Simulation summary

r2SCAN+U+rVV10 gives TaVI6 (space group P-31m, no. 162) an abs(C_Q) for V of 0.737 MHz, a highest V NQR frequency of 0.158 MHz, a principal component of the electric field gradient at the iodine site of 24.7 ×10²¹ V/m², an EFG asymmetry parameter η at the I site of 0.91, an abs(C_Q) for I of 411 MHz and a highest I NQR frequency of 110 MHz.

r2SCAN+rVV10 predicts that PrNdCl3 (space group C2/m, no. 12) has an effective hole mass parallel to b of 2.1 m_e, a hole band mass in a direction inclined at 8° to [100] of 2.3 m_e and a hole mass 8° off the ab-plane normal of 9.4 m_e.

DFT-r2SCAN predicts that NaRaPO4 (space group P3m1, no. 156) has a heat of formation of -2.81 eV/atom.

r2SCAN+SOC gives electrons in Ba3MgTa2O9 (space group P-3m1) a maximum power factor per unit relaxation time (PF/τ) for Seebeck magnitudes ≥ 100 μV/K at 300 K of 6.5 ×10¹⁰ W/(m K² s).

DFT-r2SCAN gives GdZrO4 (space group P-1, no. 2) an average volume per atom of 13.1 A^3/atom.

DFT-r2SCAN gives C15 ScFe2 an E_form of the lowest-energy stoichiometric antisite pair of 2.14 eV.

DFT-r2SCAN predicts that CuBS2 (space group P21, no. 4) has an energy above the ground-state hull of 68 meV atom⁻¹, an E_coh per atom of 4.38 eV/atom and a D_calc of 3.64 g/cc.

r2SCAN with HSE06 band edges predicts that a film of PtRu on a-HfO2 (remark: a learned potential made the glass; doubtful) has a Schottky barrier Φ_p of 3.102 eV.

DFT-r2SCAN gives C15 NbCo2 an unscreened Drude plasma energy of 3.39 eV, a lowest plasmon excitation energy of 17.23 eV, a plasmonic quality factor −ε_1/ε_2 at 633 nm of 0.05, a solar absorptance of an opaque sample of 35 %, a T_lum (film thickness 10 nm) of 18 % and a mean imaginary part of the interband dielectric function from 800 to 2500 nm of 71.

r2SCAN+rVV10 gives TiIr3(100) grown on tetragonal HfO2(001) (remark: this method failed a lab check: work of separation) a work of separation (WoS) of 2.62 J/m².

PBEsol+SOC gives Li5Tl2 (space group R-3m, no. 166) a superconducting gap Δ of 0.14 meV, a London penetration depth λ_L of 47 nm, a SC coherence length (ξ) of 700 nm, a renormalized Sommerfeld coefficient γ_0(1 + λ_ep) of 8.6 mJ/(K² mol of formula units), a Fermi-level density of states g(E_F) summed over spin of 0.33 per eV per atom and a plasma frequency of 5.2 eV.

PET-OMAD-S (machine-learned potential) gives HfZrAg2 (space group P4mm) an average volume per atom of 19.1 A^3/atom.

Boltzmann equation in r2SCAN gives Zn2AlTaN4 (space group I-42m, no. 121) (temperature: 300) an isotropic average of the lattice thermal conductivity at 300 K at the r2SCAN level of 45.6 W/mK, a minimum over directions of the lattice thermal conductivity κ_l at 300 K from r2SCAN Boltzmann transport of 42.77 W/mK, a ratio of largest to smallest principal lattice thermal conductivity at 300 K from the phonon Boltzmann equation at the r²SCAN level of 1.10, an average phonon linewidth-to-frequency ratio at 300 K from the Boltzmann transport equation with r2SCAN of 0.81 % and a wave-like tunneling fraction of the lattice thermal conductivity at 300 K from the Boltzmann transport equation with r2SCAN of 0.29 %.

DFT-r2SCAN predicts that HfAu8Zn2 (space group C2/m, no. 12) has a mean Hf Bader volume of 12.5 Å^3, a mean Au Bader volume of 19.0 Å^3 and a mean Zn Bader volume of 11.5 Å^3.

DFT-PBEsol gives Rb2SCl6 (space group Fm-3m, no. 225) (remark: without LO-TO splitting) an ω_max(Γ) of 351 cm^-1.

r2SCAN+SOC gives conduction electrons in CaMg3O4 (space group Pmmm, no. 47) a S (600 K, doping 1e+18 cm⁻³) of -453 μV/K, a S (600 K, doping 1e+19 cm⁻³) of -260 μV/K and a S (600 K, doping 1e+20 cm⁻³) of -97 μV/K.

DFT-r2SCAN gives Sc2Ti3Ge4 (space group P21/c) a principal component of the electric field gradient at the scandium site of -0.94 ×10²¹ V/m², an EFG asymmetry parameter η at the Sc site of 0.78, an abs(C_Q) for Sc of 5.02 MHz and a highest Sc NQR frequency of 1.01 MHz.

r2SCAN+U gives Tl2VO3 (space group P21/m, no. 11) an average sound velocity v_m of 1.52 km s⁻¹, a highest acoustic velocity v_max over all propagation directions of 3.38 km s⁻¹, a speed of the slowest acoustic mode in its slowest direction of 0.85 km s⁻¹, an acoustic impedance Z (polycrystal) of 19.9 MRayl and a minimum lattice thermal conductivity at 300 K (Cahill model) of 0.42 W/mK.

DFT-r2SCAN predicts that V3Si on InGaP2(001) has an interface energy E_int of 0.0640 J/m².

DFT-r2SCAN predicts that Y8Zn2In (space group C2/m, no. 12) has an average volume per atom of 27.9 A^3/atom.

DFT-r2SCAN predicts that Mg3AlSbO7 (space group I4mm, no. 107) has an average volume per atom of 11.2 A^3/atom.

r2SCAN+rVV10 gives amorphous Si71P18Ca11 oxide (remark: a learned potential made the glass; this method failed its lab check; its conductivities tend to be low) an Allen-Feldman thermal conductivity at 600 K of 0.972 W/mK.

DFT-PBEsol gives Au8Ag (space group I4/mmm) a calculated E_gap of 0.00 eV.

DFT-r2SCAN predicts that NiPd2Au (space group P4/mmm) has a Ni spin moment magnitude (with SOC) of 1.00 μ_B.